Computed values

Compound & Space group & Functional & Remark & Result \\
\hline
intermetallic SrTiIrGa & F$\bar{4}$3m, cubic & MACE-MPA-0 (machine-learned potential) & without LO-TO splitting & highest phonon wavenumber at q = 0 (without LO–TO splitting) 225 cm-1 \\
Mg$_{5}$Rh$_{6}$Si (magnesium rhodium silicide) & Cmmm, orthorhombic & DFT-r2SCAN & - & formation enthalpy -0.63 eV atom⁻¹ \\